r2SCAN run on Mg2ZrPd3 (P4/mmm) finished: principal EFG component V_zz at the Mg site = 0.05 ×10²¹ V/m², Mg quadrupolar asymmetry parameter η_Q = 0.00, Mg NQCC (absolute value) = 0.219 MHz, position of the highest-frequency peak in the magnesium NQR spectrum = 0.066 MHz, principal EFG component V_zz at the Zr site = -4.69 ×10²¹ V/m², Zr quadrupolar asymmetry parameter η_Q = 0.00
r2SCAN run on monoclinic La2CuAu (P2_1/m, no. 11) finished: mean net atomic charge of La from Bader analysis = 1.34 e, mean net atomic charge of Cu from Bader analysis = -1.03 e, mean net atomic charge of Au from Bader analysis = -1.66 e
r2SCAN run on tetragonal TiPtAuLi (I-4m2, no. 119), lattice parameters set to TiPtAuCu values finished: polarization-averaged intraband plasma energy = 2.286 eV, intraband plasma frequency ω_p (E ∥ ab) = 2.593 eV, ω_p ∥ c = 1.493 eV, orientation-averaged ρλ product = 40.12 10⁻¹⁶ Ω m², basal-plane ρλ = 33.25 10⁻¹⁶ Ω m², ρλ along the c-axis = 68.38 10⁻¹⁶ Ω m²
rMS-RPBEl run on tetragonal Ni5Zn2As (I4/mmm, no. 139), (100) face, 9.0 Å thin film finished: DOS within ~0.2 eV of E_F = 0.841 states/eV per atom
r2SCAN run on orthorhombic K3TlF4 (Amm2, no. 38) finished: average volume per atom = 19.6 Å³/atom
r2SCAN run on trigonal Pd7Cu4Ga (P-3m1, no. 164) finished: principal EFG component V_zz at the Ga site = -3.09 ×10²¹ V/m², Ga quadrupolar asymmetry parameter η_Q = 0.00, Ga NQCC (absolute value) = 12.8 MHz, position of the highest-frequency peak in the gallium NQR spectrum = 6.39 MHz
r2SCAN run on Fe3Co3Ga2 (Pmmm) finished: Fe 3d orbital occupancy per atom = 6.7, centroid of the occupied Fe 3d PDOS (E_F = 0) = -2.89 eV, Co 3d orbital occupancy per atom = 7.9, centroid of the occupied Co 3d PDOS (E_F = 0) = -2.21 eV, Ga 4s orbital occupancy per atom = 1.2, centroid of the occupied Ga 4s PDOS (E_F = 0) = -7.66 eV
r2SCAN run on tetragonal Zr12AgAl3 (P4/mmm, no. 123) finished: ratio of absorption cross-section to particle volume for a small sphere suspended in water at wavelengths of 400 to 700 nm = 14 μm²/μm³, ratio of absorption cross-section to particle volume for a small sphere suspended in water at wavelengths of 700 to 1350 nm = 4.0 μm²/μm³
HSE06 + spin-orbit coupling run on monoclinic gallaborane (C2/c, no. 15), hole transport finished: thermopower S with 1e+18 carriers/cm³ at 300 K = 598 μV K⁻¹, thermopower S with 1e+19 carriers/cm³ at 300 K = 400 μV K⁻¹, thermopower S with 1e+20 carriers/cm³ at 300 K = 212 μV K⁻¹, thermopower S with 1e+21 carriers/cm³ at 300 K = 75 μV K⁻¹
r2SCAN + spin-orbit coupling run on NbCoSi (Pnma), holes (remark: The undoped crystal's own electrons and holes change the coefficient by 10 μV/K or more up to 10²¹ per cm³ at 300 K, up to 10²¹ at 600 K and up to 10²¹ at 900 K, and the second set's often at heavier doping and lower temperature too. Those values, of which some even have their sign reversed, hang on the overlap, and on giving electrons and holes the same relaxation time) finished: thermopower S with 1e+18 carriers/cm³ at 300 K = 9 μV K⁻¹, thermopower S with 1e+19 carriers/cm³ at 300 K = 9 μV K⁻¹, thermopower S with 1e+20 carriers/cm³ at 300 K = 9 μV K⁻¹, thermopower S with 1e+21 carriers/cm³ at 300 K = 6 μV K⁻¹
r2SCAN+rVV10 run on C5H7Cl2NO2 (P21/c) finished: mean C Bader volume = 9.6 Å^3, mean H Bader volume = 3.6 Å^3, mean O Bader volume = 18.0 Å^3, mean N Bader volume = 12.7 Å^3, mean Cl Bader volume = 31.1 Å^3
r2SCAN+rVV10 run on Ag3NpI2Cl6 (C2/m) finished: volume magnetization μ_0M = 0.074 T
r2SCAN run on Sc4Pt2PdNi (R-3m) finished: average volume per atom = 17.3 Å³/atom
r2SCAN run on tetragonal Mo2Mn5SiB2 (P4/mbm, no. 127) finished: Fermi-level DOS projected onto Mo 4d orbitals (per eV per Mo atom) = 0.91, Fermi-level DOS projected onto Mn 3d orbitals (per eV per Mn atom) = 0.78, Fermi-level DOS projected onto Si 3p orbitals (per eV per Si atom) = 0.19, Fermi-level DOS projected onto B 2p orbitals (per eV per B atom) = 0.14
HSE06 run on tetragonal MgInGaSe4 (I-4, no. 82) finished: electronic dielectric constant = 5.87, optical index n = 2.42, birefringence = 0.041, reflectivity below the band gap = 0.173, electronic polarizability = 27.3 Å³ per formula unit
r2SCAN run on orthorhombic ScZrPt4Si2 (Amm2, no. 38) finished: Si 3p orbital occupancy per atom = 3.0, centroid of the occupied Si 3p PDOS (E_F = 0) = -4.86 eV